{"compound": "orthorhombic Mg5Sc3", "space_group": "Cmmm, #65", "method": "LDA", "density of states within about 0.2 eV of the Fermi energy [states/eV per atom]": 0.908}
{"compound": "tetragonal Hf5Se4", "space_group": "I4/m, #87", "method": "HSE06", "density of states within about 0.2 eV of the Fermi energy [states/eV per atom]": 0.321}
{"compound": "trigonal Au4In3Sb3", "space_group": "P3m1, #156", "system": "-2% biaxial strain in the (0001) plane", "method": "r²SCAN", "density of states within about 0.2 eV of the Fermi energy [states/eV per atom]": 0.350, "total energy per atom referenced to zero strain [meV per atom]": 5.630, "mean biaxial stress (tension positive) [GPa]": -1.858}
{"compound": "cubic Mg3Ga", "space_group": "Pm-3m, #221", "method": "rMS-RPBEl", "density of states within about 0.2 eV of the Fermi energy [states/eV per atom]": 0.390, "average v_F [10⁵ m/s]": 10.40}
{"compound": "tetragonal Zn3Ir", "space_group": "I4/mmm, #139", "system": "on the lattice of Zn3Al", "method": "MS2", "density of states within about 0.2 eV of the Fermi energy [states/eV per atom]": 0.389, "average v_F [10⁵ m/s]": 6.630}
{"compound": "tetragonal MnNi5P", "space_group": "P4/mmm, #123", "method": "HSE12", "density of states within about 0.2 eV of the Fermi energy [states/eV per atom]": 0.242, "spin polarisation in the vicinity of the Fermi level [%]": -10.82, "max. atomic spin moment m_s [μB]": 4.195}
{"compound": "tetragonal Nb3Cu", "space_group": "P4/nmm, #129", "method": "LDA", "density of states within about 0.2 eV of the Fermi energy [states/eV per atom]": 0.908}
{"compound": "tetragonal PbPtN", "space_group": "P42/mmc, #131", "method": "LDA", "density of states within about 0.2 eV of the Fermi energy [states/eV per atom]": 0.346, "G_VRH [GPa]": 21.25, "modulus of elasticity (Hill average) [GPa]": 60.03, "elastic tensor component C11 [GPa]": 316.9, "elastic tensor component C12 [GPa]": 92.52, "elastic tensor component C13 [GPa]": 94.11}
{"compound": "C40 VSi2", "space_group": "P6222", "system": "(11-20) surface, 5.3 Å film", "method": "HISS", "density of states within about 0.2 eV of the Fermi energy [states/eV per atom]": 0.271}
{"compound": "rhombohedral TaCrW2C3", "space_group": "R3m, #160", "system": "at 6 GPa", "method": "r²SCAN", "density of states within about 0.2 eV of the Fermi energy [states/eV per atom]": 0.504}
{"compound": "trigonal ScLaPt2Al2", "space_group": "P-3m1, #164", "method": "HSE06", "density of states within about 0.2 eV of the Fermi energy [states/eV per atom]": 0.494}
{"compound": "NiAl2", "space_group": "Fm-3m", "method": "r²SCAN", "density of states within about 0.2 eV of the Fermi energy [states/eV per atom]": 0.417, "average v_F [10⁵ m/s]": 9.238, "unscreened plasma energy averaged over polarisation directions [eV]": 8.105, "(ρλ)_avg over directions [10⁻¹⁶ Ω m²]": 7.261}
{"compound": "WFe2Ni", "space_group": "P4/mmm", "method": "PBEsol+SOC", "density of states within about 0.2 eV of the Fermi energy [states/eV per atom]": 0.869, "max. atomic spin moment m_s [μB]": 1.002, "maximum absolute m_orb over all atomic sites [μB]": 0.036}
{"compound": "trigonal BaPbAu2As2", "space_group": "P-3m1, #164", "method": "HSE06", "density of states within about 0.2 eV of the Fermi energy [states/eV per atom]": 0.105}
{"compound": "tetragonal AgCo8", "space_group": "I4/mmm, #139", "method": "r²SCAN", "density of states within about 0.2 eV of the Fermi energy [states/eV per atom]": 0.656, "spin polarisation in the vicinity of the Fermi level [%]": -61.55, "max. atomic spin moment m_s [μB]": 1.854}
{"compound": "α-Sr2VO4", "space_group": "I4/mmm, #139", "method": "OFR2", "density of states within about 0.2 eV of the Fermi energy [states/eV per atom]": 0.314, "spin polarisation in the vicinity of the Fermi level [%]": 85.16, "max. atomic spin moment m_s [μB]": 0.859}
{"compound": "tetragonal AmNTe", "space_group": "P4/nmm, #129", "method": "LDA", "density of states within about 0.2 eV of the Fermi energy [states/eV per atom]": 0.771, "spin polarisation in the vicinity of the Fermi level [%]": 42.79, "max. atomic spin moment m_s [μB]": 4.481}
{"compound": "orthorhombic TiMoPtSi3", "space_group": "Amm2, #38", "method": "r²SCAN", "density of states within about 0.2 eV of the Fermi energy [states/eV per atom]": 0.504}
{"compound": "tetragonal Cu2Rh3Al5", "space_group": "P4/mmm, #123", "method": "rSCAN", "density of states within about 0.2 eV of the Fermi energy [states/eV per atom]": 0.262}
{"compound": "monoclinic Au4BSi", "space_group": "C2/m, #12", "method": "r2SCAN+rVV10", "density of states within about 0.2 eV of the Fermi energy [states/eV per atom]": 0.263}
{"compound": "Hf3ZrO2Te2", "space_group": "P3m1", "system": "on the lattice of Hf3ZrC2Te2", "method": "r²SCAN", "density of states within about 0.2 eV of the Fermi energy [states/eV per atom]": 0.543, "G_VRH [GPa]": 37.82, "modulus of elasticity (Hill average) [GPa]": 102.9, "elastic tensor component C11 [GPa]": 162.3, "elastic tensor component C12 [GPa]": 105.3, "elastic tensor component C13 [GPa]": 84.38}
{"compound": "tetragonal Ta3CuZn2", "space_group": "P4/mmm, #123", "method": "SCAN", "density of states within about 0.2 eV of the Fermi energy [states/eV per atom]": 0.508}
{"compound": "beta-MoB", "space_group": "Cmcm, #63", "system": "+0.5% biaxial strain in the (010) plane", "method": "LDA", "density of states within about 0.2 eV of the Fermi energy [states/eV per atom]": 0.440, "average v_F [10⁵ m/s]": 5.945, "total energy per atom referenced to zero strain [meV per atom]": 0.881, "mean biaxial stress (tension positive) [GPa]": 2.990}
{"compound": "monoclinic Pd5Ge", "space_group": "C2/m, #12", "method": "HSE06", "density of states within about 0.2 eV of the Fermi energy [states/eV per atom]": 0.380}